At the r²SCAN level, Al3Ca2Pd4 (space group No. 64) shows a Drude plasma energy ħΩ_p of 3.74 eV, an RMS Fermi velocity of 4.98 ×10⁵ m/s, a λ × ρ_0 of 18.8 ×10⁻¹⁶ Ω m², a smallest principal plasma frequency of 3.35 eV, a maximum plasma frequency of 3.97 eV and a ρ × λ (best axis) of 16.4 ×10⁻¹⁶ Ω m².
According to GFN1-xTB (tight binding), ordered In0.5Ga0.5P0.75As0.25 (space group No. 115) has a lowest optical phonon frequency at Γ (imaginary shown as negative) of 32.95 1/cm.
At the HSE06 level, the V 2p3/2 XPS peak of Ba2O9P2V (space group No. 15) shows a binding energy below the valence band edge of 513.39 eV.
According to LDA, gamma''-NbNi3 ([110] axis strained uniaxially by +1%) has an average DOS within approximately ±0.2 eV of the Fermi level of 0.412 states/eV per atom, an avg. Fermi velocity v_F of 4.111 10⁵ m/s, a strain energy E_s of 1.071 meV atom⁻¹ and a uniaxial stress (tension positive) of 2.789 GPa.
According to r²SCAN, Cl2F4Na2Tc (space group No. 12) has a V_zz at the F nucleus of 10.9 ×10²¹ V/m² and an electric field gradient asymmetry η at the fluorine nucleus of 0.16.
According to r²SCAN, Ba2RhPt4Sb3 (space group P-4m2) has a μ_0M_s of 0.067 T and a spin polarization at the Fermi level of -6 %.
According to r²SCAN, TiOF2 (titanyl fluoride) (space group No. 20) has a V_zz at the Ti nucleus of -3.83 ×10²¹ V/m², an electric field gradient asymmetry η at the titanium nucleus of 0.47, an abs(C_Q) for Ti of 22.9 MHz and a highest-frequency Ti NQR line of 4.79 MHz.
At the r²SCAN level, F6MgRh (space group No. 148) shows a calculated direct gap E_g^dir of 0.49 eV.
At the r2SCAN+rVV10 level, BaPd(010) on top of Ga3PO7(11-20) (remark: this method failed a lab check: work of separation) shows a work of separation W_sep of 2.57 J m-2.
According to HSE06, selenium replacing gallium in amorphous InGaZnO (atomic ratio In:Ga:Zn:O = 14.3:14.3:14.3:57.1) (remark: this method failed its lab check; a learned potential made the glass; often metastable) has a site-to-site spread (1σ) of the (+1/0) transition level above the valence band maximum of 0.41 eV.
According to r²SCAN, Ba2LaPd4Sn3 (space group No. 115) has a ⟨q_Bader⟩(Ba) of 1.25 e, a ⟨q_Bader⟩(La) of 1.36 e, a ⟨q_Bader⟩(Pd) of -0.91 e and a ⟨q_Bader⟩(Sn) of -0.08 e.
At the HSE06 level, an interstitial hydrogen atom in Al5C3N (space group No. 194) shows an ε(1+/1−) − E_v of 1.66 eV and an E_c − ε(1+/1−) of 0.65 eV.
At the MACE-MPA-0 (machine-learned potential) level, Zr2InAs (space group Cm) shows an average volume per atom of 22.5 Å3/atom.
According to r2SCAN+rVV10, AmCl6LiRb2 (space group No. 225) has an E_coh per atom of 3.70 eV atom⁻¹ and a calculated density of 3.77 g/cc.
At the r2SCAN+rVV10 level, PaRb2Se4Y (space group No. 10) shows a magnetic moment of 0.00 μ_B/atom.
According to r2SCAN + SOC, mobile holes (h⁺) in ZnO (zinc monoxide) (space group No. 160) (remark: The undoped crystal's own electrons and holes change the coefficient by 10 μV/K or more up to 10¹⁸ per cm³ at 900 K, and the second set's often at heavier doping and lower temperature too. Those values hang on the gap, and on giving electrons and holes the same relaxation time. r2SCAN usually makes a gap too narrow. HSE06 gives these bands a gap of 2.47 eV) has a peak thermoelectric power factor per relaxation time at 300 K of 14 ×10¹⁰ W/(m K² s), a peak thermoelectric power factor per relaxation time at 600 K of 37 ×10¹⁰ W/(m K² s) and a peak thermoelectric power factor per relaxation time at 900 K of 58 ×10¹⁰ W/(m K² s).